DFT results

crystal & space group & functional & remark & result \\
\hline
SrAg2SeTe & P3m1 & DFT-PBEsol & - & unit cell volume 129.1 Å³; number of atoms in the cell 5 \\
Ag2Au2In & C2/m & DFT-r2SCAN & - & cell volume (Z = 2) 181.5 Å³ \\
ZrHfN$_2$ & C2/m & DFT-PBEsol & - & cell volume 185.0 Å³; number of atoms in the cell 16; volume per atom 11.56 Å³ \\
Ca2Zn2AsS2Cl & Imm2 & WC & doubtful: it relaxed to a cell whose proportions differ from the given one's by over 8% & conventional cell volume 331.3 Å³; number of atoms in the cell 16 \\
PbZnNa$_2$SeS$_3$ & Cm & PET-OMAD-S (machine-learned potential) & - & unit cell volume 419.5 Å³; number of atoms in the cell 16 \\
AlPt$_4$Si & P4/mmm & DFT-PBEsol & - & cell volume V (Z = 1) 92.94 Å³; volume per atom 15.49 Å³ \\
PdNb$_2$Hf$_2$ & I4/mmm & DFT-r2SCAN & - & cell volume V (10 atoms) 186.5 Å³ \\
Al$_6$Co$_5$ & Immm & PET-OMat-S (machine-learned potential) & - & unit cell volume (Z = 2) 273.9 Å³ \\
ZrMgI$_4$ & P3m1 & r2SCAN+rVV10 & - & cell volume V (Z = 1) 193.9 Å³; volume per atom 32.31 Å³ \\
Au$_5$Nb & P2/m & optPBE-vdW & - & cell volume 109.6 Å³; number of formula units Z 1; volume per atom 18.27 Å³ \\
C$_{11}$H$_9$N$_5$OS & P$\bar{1}$ & r2SCAN+rVV10 & - & volume of the conventional unit cell 553.5 Å³; number of formula units Z 2; volume per atom 10.25 Å³ \\
GeSi$_4$ & Cm & DFT-PBE & - & volume of the conventional unit cell 422.4 Å³; number of formula units Z 4 \\
Hg$_3$S$_2$Te & Cm & DFT-PBEsol & doubtful: it relaxed to a cell whose proportions differ from the given one's by over 8% & cell volume V 339.4 Å³; number of atoms in the cell 12 \\
MnMgBa$_2$O$_6$ & Fm$\bar{3}$m & DFT-PBEsol & - & cell volume V 486.0 Å³; number of formula units Z 4 \\
Au$_6$AsPS$_6$ & R3 & DFT-PBEsol & - & unit cell volume (hexagonal axes, 42 atoms) 861.4 Å³; volume per atom 20.51 Å³ \\
Zr6Al2N & Fm-3m & DFT-r2SCAN & - & cell volume 697.3 Å³; number of atoms in the cell 36 \\
VLaS$_4$ & P1 & r2SCAN+rVV10 & - & conventional cell volume 1583 Å³; number of formula units Z 12 \\
Bi2NiMnO6 & C2/c & r2SCAN+U & - & unit cell volume (40 atoms) 469.6 Å³ \\
C4H10O & P1 & DFT (LDA) & - & cell volume 198.6 Å³; number of formula units Z 2; volume per atom 6.619 Å³ \\
C$_{14}$H$_{19}$N$_2$O$_2$ & Cc & r2SCAN+rVV10 & - & unit cell volume (148 atoms) 1294 Å³ \\
C$_{18}$H$_{10}$Br$_2$N$_2$O$_4$ & P2$_1$/c & rVV10 & - & unit cell volume (72 atoms) 794.6 Å³; volume per atom 11.04 Å³ \\
Na$_2$CsAsSe$_4$ & I$\bar{4}$2m & DFT (LDA) & - & unit cell volume 473.9 Å³; number of formula units Z 2 \\
AlAg & Pnma & r2SCAN-L & - & conventional cell volume (8 atoms) 138.4 Å³ \\
Na3Mn2O5 & P1 & r2SCAN+U & - & cell volume 209.0 Å³; number of formula units Z 2 \\